Simulation summary

compound & theory & work of separation [J/m²] & shortest distance across [Å] & interface dipole [eV] \\
\hline
cubic SrSe(100) on orthorhombic SrCaSn(001), lattice match 2 & r2SCAN+rVV10 & 0.654 & 3.07 & -0.433 \\